Computed values

## BaFeNiP2O8 (R3)
GGA-PBEsol results
unit cell volume (hexagonal axes, 39 atoms): 469.3 Å³